{"formula": "RuZnLa₂O₆", "sg": "R3̄, rhombohedral", "xc": "DFT-r2SCAN", "principal component of the electric field gradient at the oxygen site [×10²¹ V/m²]": 6.54, "ηQ(O)": 0.17, "modulus of the oxygen nuclear quadrupole coupling e²Qq/h [MHz]": 4.05, "position of the highest-frequency peak in the oxygen NQR spectrum [MHz]": 1.21}
{"formula": "ScYO₄", "sg": "Cm, monoclinic", "xc": "SevenNet-0 (machine-learned potential)", "lowest q = 0 optical phonon frequency ν_opt (minus sign if imaginary) [1/cm]": 136.3}
{"formula": "AcFePtO6", "sg": "P312", "xc": "DFT-HSE06", "computed smallest direct gap [eV]": 1.68, "computed Eg^SOC [eV]": 1.50}
{"formula": "HfWGa4", "sg": "F-43m", "xc": "HSE03", "computed VBM–CBM gap [eV]": 0.00}
{"formula": "IrCoMn₄Si₂", "sg": "P4̄m2, tetragonal", "case": "Mössbauer hyperfine parameters of 193Ir", "xc": "DFT-r2SCAN", "isomeric shift of iridium referred to Ir metal [mm/s]": 0.15}
{"formula": "CaBePu2N4", "sg": "Cmcm", "xc": "DFT-r2SCAN", "Bader volume averaged over Ca sites [Å3]": 13.2, "Bader volume averaged over Be sites [Å3]": 1.8, "Bader volume averaged over Pu sites [Å3]": 16.3, "Bader volume averaged over N sites [Å3]": 15.3}
{"formula": "In₂Au₆Ag", "sg": "P4₂/mnm, tetragonal", "xc": "DFT-r2SCAN", "N(EF) including spin-orbit coupling [per eV per atom]": 0.24}
{"formula": "CdBeTe2", "sg": "I-42d", "case": "at 300 K", "xc": "r2SCAN+rVV10", "median mean free path (MFP) of heat-conducting phonons [nm]": 160, "κ-weighted median phonon speed [km/s]": 1.9, "median heat-carrier lifetime [ps]": 83}